Calculated properties

1. GdAtCl₂ (space group C2/m), 155Gd Mössbauer resonance: r2SCAN+rVV10 Gd isomer shift relative to the SmPd₃ source 0.52 mm/s, electric quadrupole interaction parameter eQV_zz for gadolinium -2.12 mm/s, principal EFG component Vzz at the Gd site -4.81 ×10²¹ V/m², ηQ(Gd) 0.04